Calculated properties

## Rb4Mg3H10 [Cmce], Al on Mg's site, site 4a at 0 0 0
r²SCAN with HSE06 band edges results
remark: further charges may be stable
unpaired electrons (charge +1): 0.00
unpaired electrons (charge 0): 1

## Ca₂PtSnO₆ [P2₁/c, no. 14], vanadium at the Sn position
r²SCAN with HSE06 band edges results
unpaired electrons (charge +1): 0.00
unpaired electrons (charge 0): 1
unpaired electrons (charge -1): 2

## ferroselite (FeSe₂), P_Se
r²SCAN with HSE06 band edges results
remark: further charges may be stable
unpaired electrons (charge 0): 1
unpaired electrons (charge -1): 0.00

## La₃SbS₆ [Cmc2₁, no. 36], Sn_Sb
r²SCAN+rVV10 with HSE06 band edges results
unpaired electrons (charge +1): 0.00
unpaired electrons (charge 0): 1
unpaired electrons (charge -1): 0.00

## ordered inverse spinel Zn₂TiO₄, F_O, Wyckoff 8d, x = 0.02, y = 0.26, z = 0.25
r²SCAN with HSE06 band edges results
remark: further charges may be stable
unpaired electrons (charge +1): 0.00
unpaired electrons (charge 0): 1

## Ba₃Sn₂P₄ [P2₁/c, no. 14], Ge_P, 4e site (0.47, 0.07, 0.28)
r²SCAN+rVV10 with HSE06 band edges results
unpaired electrons (charge +1): 0.00
unpaired electrons (charge 0): 1
unpaired electrons (charge -1): 0.00

## Sc₂TeSe₂ [Immm, no. 71], Seᵢ
r²SCAN+rVV10 with HSE06 band edges results
remark: further charges may be stable
unpaired electrons (charge 0): 0.00
unpaired electrons (charge -1): 1
unpaired electrons (charge -2): 0.00

## C₂₈H₂₀Br₂HgN₈O₂ [P1̄, no. 2], Cl_O
r²SCAN+rVV10 with HSE06 band edges results
remark: further charges may be stable
unpaired electrons (charge +1): 0.00
unpaired electrons (charge 0): 1

## tetragonal PbTiO3 [P4mm], Ti on Pb's site
r²SCAN with HSE06 band edges results
remark: further charges may be stable
unpaired electrons (charge +2): 0.00
unpaired electrons (charge +1): 1

## luzonite-type In₀.₂₅Ga₀.₇₅P, V_In
r²SCAN with HSE06 band edges results
remark: further charges may be stable
unpaired electrons (charge +3): 0.00
unpaired electrons (charge +1): 0.00
unpaired electrons (charge -1): 2
unpaired electrons (charge -2): 1
unpaired electrons (charge -3): 0.00

## anticotunnite Li₂O, Zn_Li, 4c site (0.14, 0.25, 0.58)
r²SCAN with HSE06 band edges results
unpaired electrons (charge +1): 0.00
unpaired electrons (charge -1): 0.00
unpaired electrons (charge -2): 1
unpaired electrons (charge -3): 2

## Ag2BeSnS4 [I-4], Ag on Sn's site
r²SCAN with HSE06 band edges results
unpaired electrons (charge -2): 1

## C₁₅H₁₃F [Cc, no. 9], V_H, on the 4a site, fractional coordinates 0.3, 0.29, 0.17
r²SCAN+rVV10 with HSE06 band edges results
unpaired electrons (charge 0): 1
unpaired electrons (charge -1): 0.00

## zircon ScVO₄, Si_V
r²SCAN with HSE06 band edges results
remark: further charges may be stable
unpaired electrons (charge 0): 1
unpaired electrons (charge -1): 0.00

## V₂Te₂O₉ [P2₁/c, no. 14], vanadium self-interstitial
r²SCAN with HSE06 band edges results
remark: further charges may be stable
unpaired electrons (charge +5): 0.00
unpaired electrons (charge +4): 1
unpaired electrons (charge +1): 2

## ordered Hf₀.₇₅Zr₀.₂₅O₂ [P1, no. 1], Fe_Hf, on the 1a site, fractional coordinates 0.53, 0.5, 0.94
r²SCAN with HSE06 band edges results
unpaired electrons (charge +1): 3
unpaired electrons (charge 0): 4
unpaired electrons (charge -1): 5
unpaired electrons (charge -2): 4
unpaired electrons (charge -3): 3
unpaired electrons (charge -4): 2

## NdOCl [P4/nmm, no. 129], C_O
r²SCAN with HSE06 band edges results
remark: further charges may be stable
unpaired electrons (charge +4): 0.00
unpaired electrons (charge +3): 1
unpaired electrons (charge +2): 0.00
unpaired electrons (charge +1): 1
unpaired electrons (charge 0): 2
unpaired electrons (charge -1): 1

## Al₅As₃S₃ [Pmm2, no. 25], Mn_Al, Wyck. 2h, x/a = 0.5, y/b = 0.18, z/c = 0.5
r²SCAN with HSE06 band edges results
unpaired electrons (charge +1): 3
unpaired electrons (charge 0): 4
unpaired electrons (charge -1): 5

## Cd₂SnSiP₄ [I4̄, no. 82], Mn_Sn
r²SCAN with HSE06 band edges results
remark: further charges may be stable
unpaired electrons (charge +1): 2
unpaired electrons (charge 0): 3
unpaired electrons (charge -1): 4
unpaired electrons (charge -2): 5

## CaGeO₃ wollastonite [P1̄, no. 2], Sb_Ge, site multiplicity 2, Wyckoff letter i, coordinates 0.23, 0.11, 0.32
r²SCAN with HSE06 band edges results
unpaired electrons (charge +1): 0.00
unpaired electrons (charge 0): 1
unpaired electrons (charge -1): 0.00

## Sr₃AlSb₃ [Cmce, no. 64], Si_Al
r²SCAN+rVV10 with HSE06 band edges results
unpaired electrons (charge +1): 0.00
unpaired electrons (charge 0): 1

## Ba₃ZnPtO₆ [R3̄c, no. 167], V_Zn
r²SCAN with HSE06 band edges results
remark: further charges may be stable
unpaired electrons (charge 0): 2
unpaired electrons (charge -1): 1
unpaired electrons (charge -2): 0.00

## double perovskite Sr₂MgUO₆, Mg_U
r²SCAN with HSE06 band edges results
unpaired electrons (charge -1): 1
unpaired electrons (charge -2): 2
unpaired electrons (charge -3): 1
unpaired electrons (charge -4): 0.00

## CeSiO₄ [I4₁/amd, no. 141], N_O
r²SCAN with HSE06 band edges results
unpaired electrons (charge +1): 2
unpaired electrons (charge 0): 1
unpaired electrons (charge -1): 0.00